Computed values

| Compound | Symmetry | Case | Theory | Remark | Defect's donor level by HSE06, below the conduction-band bottom [eV] | Defect's deepest level by HSE06, from the nearer band edge [eV] |
|---|---|---|---|---|---|---|
| 4H-Ge | P63/mmc | Sb on Ge's site | a hydrogen-like model (on r2SCAN's band mass) | a hydrogen-like estimate | 0.01 | 0.01 |